Computed values

Task: estimate the PET-OMat-S (machine-learned potential) result for monoclinic Ni<sub>3</sub>RuGe<sub>2</sub>Si<sub>2</sub> [Pm, No. 6].
Answer: unit cell volume 106.1 Å³ and number of formula units Z 1

Task: estimate the r2SCAN+rVV10 result for NaBe13 [Fm-3c].
Answer: conventional cell volume (112 atoms) 1064 Å³

Q: What does r2SCAN+D3(BJ) give for trigonal Al<sub>2</sub>In<sub>2</sub>STe<sub>3</sub> [P3m1, No. 156]?
A: The cell volume V is 249.0 Å³, the number of atoms in the cell is 8 and the volume per atom is 31.13 Å³.

Q: What does HSE06 give for trigonal FeMn [P-3m1, No. 164]?
A: The unit-cell volume is 59.88 Å³ and the number of atoms in the cell is 6.

Task: estimate the PET-OMat-S (machine-learned potential) result for rhombohedral MoV<sub>2</sub>NbO<sub>6</sub> [R3, No. 146] (remark: doubtful: it relaxed to a cell whose proportions differ from the given one's by over 8%).
Answer: conventional cell volume (hexagonal axes, Z = 3) 356.8 Å³

Q: What does r2SCAN give for tetragonal GeP (germanium phosphide) [P4/mmm, No. 123]?
A: The unit-cell volume is 71.68 Å³ and the number of formula units Z is 2.

Q: What does r2SCAN give for Nb9Mo7 [Pm-3m]?
A: The unit cell volume (Z = 1) is 269.3 Å³.

Q: What does MACE-MPA-0 (machine-learned potential) give for hexagonal In<sub>2</sub>CdSiO<sub>6</sub> [P-6m2, No. 187]?
A: The volume of the unit cell is 133.5 Å³ and the number of formula units Z is 1.